According to r2SCAN meta-GGA, Fe3Pt (R-3m) has a G of 70.9 GPa, a Young's modulus (Y) of 190 GPa, a Poisson's ratio of 0.34, a density ρ of 11.5 g/cm3, a K of 198 GPa and a universal elastic anisotropy (AU) of 3.3.